{"compound": "ScHf5", "space_group": "P-62m", "method": "DFT-r2SCAN", "ΔE_hull [meV per atom]": 0.0, "E_coh per atom [eV atom⁻¹]": 5.98, "D(E_F) [per eV per atom]": 0.60, "band value of the electronic specific heat coefficient [mJ/(mol K²)]": 8.46, "ρ [g cm⁻³]": 11.51, "formation energy E_f calculated with spin–orbit coupling (SOC) [eV atom⁻¹]": -0.008}
{"compound": "Y2HfO5", "space_group": "Cmcm", "method": "r2SCAN, harmonic", "upper edge divided by lower edge of the lowest-frequency gap in the r2SCAN phonon spectrum (set to 1 without a gap)": 1.02, "zero-point energy (ZPE) calculated with r2SCAN [meV per atom]": 62.1, "S_vib(298 K, r2SCAN) [J/(mol K)]": 163.2}
{"compound": "Zr2Au4Zn3", "space_group": "C2/m", "method": "DFT-r2SCAN", "ΔE_hull [meV per atom]": 57, "E_coh per atom [eV atom⁻¹]": 3.68, "D(E_F) [per eV per atom]": 0.41, "band value of the electronic specific heat coefficient [mJ/(mol K²)]": 8.73, "ρ [g cm⁻³]": 12.27, "formation energy E_f calculated with spin–orbit coupling (SOC) [eV atom⁻¹]": -0.429}
{"compound": "NaCl-type yttrium phosphide (YP)", "method": "DFT-PBEsol", "mean coefficient of linear thermal expansion at T = 300 K [ppm/K]": 8.896, "macroscopic Grüneisen parameter at 300 K": 1.425, "isobaric heat capacity at 300 K [J/(mol K)]": 45.92, "standard entropy at 298.15 K [J/(mol K)]": 54.68}
{"compound": "WGaAl4", "space_group": "P6322", "method": "DFT-r2SCAN", "ΔE_hull [meV per atom]": 33, "E_coh per atom [eV atom⁻¹]": 4.32, "D(E_F) [per eV per atom]": 0.13, "band value of the electronic specific heat coefficient [mJ/(mol K²)]": 1.92, "ρ [g cm⁻³]": 6.62, "formation energy E_f calculated with spin–orbit coupling (SOC) [eV atom⁻¹]": -0.115}
{"compound": "Sr2IrTaO6", "space_group": "P21/c", "method": "r2SCAN, harmonic, at constant volume", "constant-volume heat capacity at 298 K (r2SCAN, harmonic approximation) [J/(mol K)]": 198}
{"compound": "Ba2Zn", "space_group": "I4/mmm", "method": "r2SCAN+rVV10", "ΔE_hull [meV per atom]": 0.0, "E_coh per atom [eV atom⁻¹]": 2.19, "D(E_F) [per eV per atom]": 1.07, "band value of the electronic specific heat coefficient [mJ/(mol K²)]": 7.59, "ρ [g cm⁻³]": 4.44}
{"compound": "In2SiS3", "space_group": "P-1", "method": "r2SCAN+rVV10", "entropy of lattice vibrations at 50 K [J/(mol K)]": 47.4, "entropy of lattice vibrations at 100 K [J/(mol K)]": 100.2, "entropy of lattice vibrations at 200 K [J/(mol K)]": 174.6, "entropy of lattice vibrations at 298 K [J/(mol K)]": 225.6, "entropy of lattice vibrations at 600 K [J/(mol K)]": 324.0, "entropy of lattice vibrations at 1000 K [J/(mol K)]": 399.0}
{"compound": "melt-quenched amorphous Ge16Sb20Se64", "method": "r2SCAN+rVV10", "remark": "a learned potential made the glass", "phonon entropy at 300 K [k_B per atom]": 5.08, "vibrational zero-point energy [meV per atom]": 25.5}
{"compound": "NiAl", "space_group": "P213", "method": "PBEsol+DMFT", "Sommerfeld coefficient [mJ/(mol K²)]": 1.778}
{"compound": "Sc2PdGe", "space_group": "P21/m", "method": "DFT-r2SCAN", "ΔE_hull [meV per atom]": 14, "E_coh per atom [eV atom⁻¹]": 4.93, "D(E_F) [per eV per atom]": 0.17, "band value of the electronic specific heat coefficient [mJ/(mol K²)]": 1.60, "ρ [g cm⁻³]": 5.83}
{"compound": "Ni3PdIn4", "space_group": "Im-3m", "method": "PET-OMAD-S (machine-learned potential)", "mean coefficient of linear thermal expansion at T = 300 K [ppm/K]": 18.91, "macroscopic Grüneisen parameter at 300 K": 2.796, "isobaric heat capacity at 300 K [J/(mol K)]": 202.56, "standard entropy at 298.15 K [J/(mol K)]": 328.32}